Simulation summary

Fe5Co in Cmmm was studied in r²SCAN, where its resistivity times mean free path along worst axis equals 10.2 ×10⁻¹⁶ Ω m² and its spin polarisation of current equals 59 %.
Within rSCAN, InBPSb in R3m (remark: doubtful: it includes the strain energy of another functional's geometry) is found to have an energy of formation of 0.0 eV per atom.
Within r2SCAN+U, V4O3F5 in Cm, #8 is found to have an electron density of states mass of 2.0 m_e, an effective density of conduction states at 300 K of 7.2e+19 per cm³, a distance to the next conduction band of its spin of 0.21 eV, a distance to the conduction bottom of the other spin of 1.67 eV, a hole mass of 2.8 m_e and a hole density of states mass of 4.2 m_e.
Within r2SCAN+rVV10, K3Nd3P4S16 in C2/c, #15 (remark: 4f levels left out) is found to have an energy above hull of 0.0 meV/atom and a density of 2.85 g/cm³.
Within PBEsol, PbGe5 in P21/m is found to have a calculated band gap of 0.0 eV.
Within PBEsol, MoCo4Ga3 in P4/mmm, #123 is found to have an elastic constant C33 of 244.4 GPa, an elastic constant C44 of 146.0 GPa, a Poisson's ratio (Hill average) of 0.320, a longitudinal speed of sound in a polycrystal of 5.967 km/s, a transverse speed of sound in a polycrystal of 3.071 km/s and an elastic Debye temperature of 451.0 K.
SrAmVO4 in I4mm, #107 was studied in r2SCAN+U, where its field gradient Vzz (Sr) equals -4.24 ×10²¹ V/m², its field gradient's asymmetry (Sr) equals 0.00, its quadrupole coupling size (Sr) equals 31.3 MHz, its highest NQR line (Sr) equals 5.22 MHz and its field gradient Vzz (V) equals 0.03 ×10²¹ V/m².
The point defect F(O) in NaBa4Sb3O12 in Im-3m, #229 (Wyck. 12e, frac. coords 0.27 0 0, defect's lowest-energy growth limit) was studied in r2SCAN with HSE06 band edges, where its formation energy with Fermi level in mid gap equals -0.27 eV.
CsLiCdP2O7 in Pmc21, #26 was studied in HSE06, where its calculated least direct gap equals 5.67 eV and its calculated band gap with spin-orbit coupling equals 5.63 eV.
Mg2(SeO3)F2 in Pnma, #62 (300 K) was studied in r²SCAN, where its cubic forces at classical thermal displacements percent of harmonic equals 15, its four phonon percent of heat carrying phonons scattering equals 4 and its tunnelling percent of conductivity equals 8.
Within r²SCAN, CsAc2(IO6)(O2) in P2/m is found to have a volume of 17 Å³ per atom.
Sc3CO2 in Immm was studied in the RPA on formation and cohesion (on r2SCAN's orbitals), where its cohesive energy by the RPA equals 6.49 eV per atom and its formation energy by the RPA equals -2.52 eV per atom.
Zr2S3 in C2/m was studied in r²SCAN, where its elastic constant (C44) equals 55.4 GPa, its elastic constant (C55) equals 61.5 GPa, its elastic constant (C66) equals 52.1 GPa, its elastic constant (C15) equals -25.1 GPa, its elastic constant (C25) equals 22.1 GPa and its elastic constant (C35) equals -3.6 GPa.
CuBe2GaSe4 in I-42m, #121 (600 K) was studied in r²SCAN, where its lattice thermal conductivity equals 7.4 W/(m K), its isotopically pure lattice thermal conductivity equals 7.5 W/(m K), its lattice thermal conductivity in 100 nm grains equals 4.2 W/(m K), its lattice thermal diffusivity equals 3.6 mm²/s, its isochoric heat capacity equals 2.06 MJ/(m³ K) and its heat capacity weighted anharmonic linewidth percent of frequency equals 2.3.
Within SCAN+rVV10, the Cu8As(110) surface in I4/mmm, #139 (10.8 Å thick) is found to have a density of states within about 0.2 eV of the Fermi level of 0.319 states/eV per atom.
UCoGa5 in P4/mmm (+0.5% biaxial strain in the (001) plane) was studied in HSE06, where its density of states within about 0.2 eV of the Fermi level equals 0.309 states/eV per atom, its energy relative to the unstrained cell equals 0.563 meV/atom and its mean in-plane stress, positive in tension equals 1.073 GPa.
Within r2SCAN+rVV10, K4Tl8La4SeS11 in Pm is found to have a density of 5.25 g/cm³, an energy above competing phases of 36 meV/atom and a cohesive energy of 4.10 eV/atom.
Within DD-RSH-CAM, as a correction to r2SCAN+rVV10, the (101) surface of Cu2InAlSe4 in I-4 is found to have a surface ionisation energy by DD-RSH-CAM of 6.18 eV and a surface electron affinity by DD-RSH-CAM of 3.93 eV.
Within r²SCAN, ZnInPS in R3m, #160 (600 K) is found to have a lattice thermal conductivity of 5.7 W/(m K), an isotopically pure lattice thermal conductivity of 5.7 W/(m K), a lattice thermal conductivity in 100 nm grains of 3.1 W/(m K), a lattice thermal diffusivity of 3.2 mm²/s, an isochoric heat capacity of 1.76 MJ/(m³ K) and a heat capacity weighted anharmonic linewidth percent of frequency of 4.6.
Within r²SCAN, AgZn2InS4 in I-42m is found to have an elastic constant (C11) of 86.4 GPa, an elastic constant (C12) of 58.4 GPa, an elastic constant (C13) of 60.3 GPa, an elastic constant (C33) of 91.9 GPa, an elastic constant (C44) of 32.3 GPa and an elastic constant (C66) of 33.9 GPa.
Within r²SCAN, La2Ti3O9 in P63/m, #176 is found to have a mean Bader basin volume (La) of 19.8 Å³, a mean Bader basin volume (Ti) of 8.4 Å³ and a mean Bader basin volume (O) of 16.6 Å³.
SrMgGa4 in P6/mmm, #191 was studied in SCAN+rVV10, where its energy of formation equals -0.4 eV per atom.
Cu2MnGeTe4 in I-42m was studied in r2SCAN+rVV10, where its rms displacement along one axis at 0 K (Cu) equals 0.053 Å, its rms displacement along one axis at 0 K (Mn) equals 0.052 Å, its rms displacement along one axis at 0 K (Ge) equals 0.043 Å and its rms displacement along one axis at 0 K (Te) equals 0.040 Å.
The point defect H(i) in Sr2In2O5 in C2/m, #12 (in the growth environment that most promotes this defect) was studied in r2SCAN with HSE06 band edges, where its formation energy with Fermi level at valence band top (charge +1) equals -1.54 eV, its formation energy with Fermi level at valence band top (charge 0) equals 1.47 eV and its formation energy with Fermi level at valence band top (charge -1) equals 5.00 eV.
PdAu3In2 in C2/m, #12 was studied in r²SCAN, where its field gradient Vzz (Pd) equals -5.60 ×10²¹ V/m², its field gradient's asymmetry (Pd) equals 0.45, its quadrupole coupling size (Pd) equals 89.4 MHz and its highest NQR line (Pd) equals 25.9 MHz.
Dy3Ni19B10 in C2/m, #12 was studied in r²SCAN, where its volume equals 10 Å³ per atom.
Within r2SCAN with HSE06 band edges, a RuZn3/GaSb(100) Schottky contact (remark: this method failed its lab check) is found to have an electron barrier of 0.35 eV and a hole barrier of 0.19 eV.
CaMg3O4 in Pmmm, #47 was studied in HSE06, where its calculated least direct gap equals 5.75 eV and its calculated band gap with spin-orbit coupling equals 5.74 eV.
Cs3OI in Pm-3m was studied in r2SCAN+rVV10, where its net moment equals 0.0 μB per atom.
Li3VO4·8H2O in P1 was studied in r2SCAN+rVV10, where its nearest neighbours (O–H) equals 0.99 Å, its nearest neighbours (V–O) equals 1.71 Å and its nearest neighbours (Li–O) equals 1.92 Å.
Within r²SCAN, ScInS2 in R-3m, #166 is found to have an energy of formation of -1.5 eV per atom.
ZnGeP2 in P-4m2, #115 (300 K) was studied in r²SCAN, where its cubic forces at classical thermal displacements percent of harmonic equals 15, its four phonon percent of heat carrying phonons scattering equals 11 and its tunnelling percent of conductivity equals 0.00.